LiSn3 in I-42d / HSE06+D3 / unit cell volume: 393.8 Å³ / number of atoms in the cell: 16
rutile TiO₂ in P4₂/mnm / r2SCAN / unit-cell volume (6 atoms): 62.69 Å³ / volume per atom: 10.45 Å³
ordered Al₀.₅In₀.₅P in P4̄m2 / GFN1-xTB (tight binding) / unit cell volume (4 atoms): 95.04 Å³ / volume per atom: 23.76 Å³
Mg₄Pt₂InAl intermetallic in P6̄m2 / SG4 / unit cell volume: 148.1 Å³ / number of formula units Z: 1
ZrTi₂N₃ (zirconium titanium nitride) in Immm / PBE / conventional cell volume (12 atoms): 126.3 Å³ / volume per atom: 10.52 Å³
Sr₅Ni₃Al₂O₁₄ (strontium nickel aluminum oxide) in C2 / r2SCAN / volume of the conventional unit cell: 565.4 Å³ / number of atoms in the cell: 48
Zr₃O (zirconium oxide) in P6₃22 / PBE / volume of the unit cell (Z = 2): 144.3 Å³
LiRuF₆ (lithium ruthenium fluoride) in P312 / r2SCAN-L / cell volume V: 92.88 Å³ / number of atoms in the cell: 8
CsHf₈N₁₀ (cesium hafnium nitride) in R3m / r2SCAN+rVV10 / unit cell volume (hexagonal axes, Z = 6): 1639 Å³
CrTiCl6 in C2/c / r2SCAN+U+rVV10 / volume of the conventional unit cell (32 atoms): 747.5 Å³
Li₂Ge (lithium germanide) in Cmcm / OFR2 / unit cell volume (Z = 4): 180.3 Å³
Ir2CuGa3 in C2 / r2SCAN / volume of the conventional unit cell: 165.7 Å³ / number of formula units Z: 2
KTl₃I₄ (potassium thallium iodide) in Cmmm / HSE06 / conventional cell volume: 722.0 Å³ / number of formula units Z: 2 / volume per atom: 45.12 Å³
NaSb (sodium antimonide) in P4/mmm / r2SCAN / unit cell volume: 51.30 Å³ / number of formula units Z: 1
CaAl2SiSn in P3m1 / HSE06 / unit cell volume (5 atoms): 117.9 Å³ / volume per atom: 23.59 Å³
monoclinic Li₂ZrO₃ in C2/c / rigid-ion Morse (force field) / volume of the conventional unit cell (24 atoms): 242.3 Å³
K₄NaAlO₄ (potassium sodium aluminum oxide) in Pban / r2SCAN / volume of the conventional unit cell: 346.0 Å³ / number of atoms in the cell: 20 / volume per atom: 17.30 Å³
ScCuZr2O6 in I-42m / SevenNet-l3i5 (machine-learned potential) / cell volume V: 256.0 Å³ / number of atoms in the cell: 20 / volume per atom: 12.80 Å³
delafossite RhPdO₂ / r2SCAN / unit cell volume (hexagonal axes): 144.4 Å³ / number of atoms in the cell: 12
Ba₂H₃I in P3̄m1 / r2SCAN / cell volume V (6 atoms): 142.3 Å³
Mn₂TeO₆ in Pbcn / r2SCAN / conventional cell volume (Z = 4): 383.0 Å³
Ba₂FeTaO₆ (barium iron tantalum oxide) in Fm3̄m / r2SCAN / volume of the conventional unit cell (Z = 4): 534.8 Å³
Ga₂Se₅ (gallium selenide) in Cc / optB86b-vdW / unit-cell volume (28 atoms): 703.9 Å³ / volume per atom: 25.14 Å³
Pt₈Ge₅As₃Se₈ in P1 / r2SCAN / cell volume (Z = 1): 452.9 Å³